IrPS3Se in C2/m was studied in r2SCAN+rVV10, where its B_0 equals 40 GPa.